DFT results

YCoBC [P4/nmm]; r²SCAN; DOS at the Fermi level 0.52 per eV per atom
Co$_{6}$Zn$_{3}$SnPb$_{2}$ [Immm]; MACE-MPA-0 (machine-learned potential); VRH shear modulus G 45.59 GPa; Young's modulus (Voigt–Reuss–Hill average) 122.6 GPa; maximum phonon frequency at Γ (simulation cell) 210.1 cm-1; excess enthalpy over a mechanical mixture of Fm$\bar{3}$m Co$_{2}$ZnSn and Fm$\bar{3}$m Co$_{2}$ZnPb -0.421 meV atom⁻¹; Poisson's ratio (Voigt–Reuss–Hill average) 0.344; aggregate compressional wave velocity V$_{P}$ 4.244 km s⁻¹
VAl$_{12}$ [Im$\bar{3}$]; r²SCAN; T$_{C}$ 465 K; mean-field ordering temperature 603 K; Curie–Weiss temperature 603 K; energy width of the spin-wave spectrum 400 meV
Li$_{2}$HgGeS$_{3}$Se [Cm]; PBEsol; mean atomic volume 21.9 A^3/atom
Ni5Ir2GaSi2 [P4/mbm]; r²SCAN; Bader volume averaged over Ni sites 10.7 Å^3; Bader volume averaged over Ir sites 18.6 Å^3; Bader volume averaged over Ga sites 11.5 Å^3; Bader volume averaged over Si sites 8.2 Å^3
Ni2Pt7 [Fmmm]; SCAN+rVV10; total magnetic moment per atom 0.40 μB per atom
Ba$_{3}$UVS$_{6}$ [R$\bar{3}$c]; r2SCAN+rVV10; hull distance 0.0 meV atom⁻¹; atomisation energy per atom 5.44 eV atom⁻¹; mass density 5.26 g/cm^3; energy of formation including the spin-orbit interaction -2.157 eV atom⁻¹
Rb3Mo2Br9 [P63/mmc]; r2SCAN+U+rVV10; hull distance 0.0 meV atom⁻¹; mass density 4.34 g/cm^3
Ba2OTe [P4/nmm], at 600 K; r2SCAN+rVV10; frequency below which phonons contribute 50% of κ$_{L}$ 46 cm-1; frequency below which phonons contribute 90% of κ$_{L}$ 117 cm-1
gallium(III) bromide [P2$_{1}$/c]; r2SCAN+rVV10; Ga-site V$_{zz}$ -9.80 ×10²¹ V/m²; electric field gradient asymmetry η at the gallium nucleus 0.68; magnitude of the Ga quadrupole coupling constant 40.5 MHz; highest NQR transition frequency for Ga 21.8 MHz
In$_{0.25}$Al$_{0.75}$As$_{0.8125}$Sb$_{0.1875}$–AlAs$_{0.375}$Sb$_{0.625}$ heterointerface, (001) orientation, at the in-plane lattice constant of InP; HSE06+SOC; ΔE$_{c}$ (AlAs$_{0.375}$Sb$_{0.625}$ relative to In$_{0.25}$Al$_{0.75}$As$_{0.8125}$Sb$_{0.1875}$) 0.063 eV; ΔE$_{v}$ (In$_{0.25}$Al$_{0.75}$As$_{0.8125}$Sb$_{0.1875}$ relative to AlAs$_{0.375}$Sb$_{0.625}$) -0.301 eV; calculated bandgap of In$_{0.25}$Al$_{0.75}$As$_{0.8125}$Sb$_{0.1875}$ 1.652 eV; calculated bandgap of AlAs$_{0.375}$Sb$_{0.625}$ 1.414 eV
La$_{3}$RhPd$_{2}$Sn$_{3}$ [P$\bar{6}$2m]; r²SCAN; shear elastic modulus 42.3 GPa; tensile modulus 110 GPa; Poisson's ratio ν 0.30; mass density 8.48 g/cm^3; bulk modulus 92.0 GPa; universal elastic anisotropy index 0.09
ordered Zr$_{0.5}$Ti$_{0.5}$Ge [Pmma]; WC; mean atomic volume 17.5 A^3/atom
Rb$_{3}$Pb$_{2}$PuS$_{6}$ [C2/m]; HSE06; calculated electronic band gap 0.60 eV
Tl$_{2}$SCl$_{6}$ [Immm]; HISS; θ$_{D}$^el 145.7 K
Pb$_{2}$MgI$_{6}$ [P$\bar{3}$1m]; PET-OMAD-S+D3(BJ) (machine-learned potential); E$_{f}$ -1.08 eV atom⁻¹
Rb2PdH6 [Fm-3m], +1.6% uniaxial strain along [110]; HSE06+BSE; E$_{opt}$ (first bright exciton) 3.824 eV; BSE refractive index at 589 nm 1.968
Ti7Tl2B12 [P-6m2]; r²SCAN; bulk modulus B 193 GPa
Sr3Ca7Au4 [C2/m]; r²SCAN; Au 5d electron count per atom (filled states) 9.9; Au 5d-band center vs. E$_{F}$ (occupied states) -4.72 eV
Y$_{8}$Cu$_{4}$MnFe$_{3}$O$_{20}$ [Pm]; r2SCAN+U; mass density 5.05 g/cm^3; formation energy ΔE$_{cp}$ relative to the most competing phases 24 meV atom⁻¹
Na4P2S6 [C2/m]; r²SCAN; elastic constant C$_{44}$ 13.8 GPa; elastic constant C$_{55}$ 13.4 GPa; elastic constant C$_{66}$ 14.1 GPa; elastic constant C$_{15}$ -4.9 GPa; elastic constant C$_{25}$ 6.1 GPa; elastic constant C$_{35}$ -1.7 GPa
Ca$_{3}$Cu$_{2}$Sn$_{2}$P$_{4}$ [P$\bar{3}$m1]; r2SCAN+rVV10; wavelength of the reflectance dip 400 nm; reflectivity at the dip 44 %
3R-copper(I) aluminate, thallium at the aluminum position, 1 in 16; r2SCAN+rVV10 (remark: doubtful: it includes the strain energy of another functional's geometry); substitutional energy 8.35 eV
gordonite (MgAl$_{2}$(PO$_{4}$)$_{2}$(OH)$_{2}$·8H$_{2}$O); r²SCAN; calculated electronic band gap 5.79 eV
barium hexaselenodiphosphate(IV) [P2$_{1}$/c], selenium monovacancy, site 4e at 0.33 0.52 0.26, in the growth that favours it most; r2SCAN+rVV10 with HSE06 band edges; defect formation energy E^f for a mid-gap Fermi level 0.58 eV
amorphous 66.7Ta$_{2}$O$_{5}$·33.3GeO$_{2}$; r2SCAN with HSE06's shift (remark: a learned potential made the glass); calculated E$_{Tauc}$ 4.721 eV; real part of the refractive index at 633 nm 2.037
Sc2IrPd [Fm-3m]; r²SCAN; bulk modulus B 149 GPa
HfVGa [I4/mmm]; r²SCAN; total DOS at the Fermi energy calculated with SOC 0.42 per eV per atom
Ba$_{7}$Pt(BO$_{3}$)$_{6}$ [R$\bar{3}$]; r²SCAN; frequency ω of the strongest infrared-active mode 1120 cm-1; intensity of the strongest infrared line 7480 km/mol; total infrared absorption intensity 24787 km/mol; highest polar LO phonon frequency 1342 cm-1
SrGe$_{3}$Si [I4mm]; PBEsol+D3(BJ); mean atomic volume 20.4 A^3/atom
Ba$_{3}$Pb(SO$_{4}$)$_{4}$ [Pm]; r²SCAN; hull distance 3 meV atom⁻¹; atomisation energy per atom 4.99 eV atom⁻¹; mass density 4.89 g/cm^3; energy of formation including the spin-orbit interaction -2.217 eV atom⁻¹
RbYS4 [P4/nbm]; r²SCAN; average Bader charge of Rb 0.83 e; average Bader charge of Y 2.00 e; average Bader charge of S -0.71 e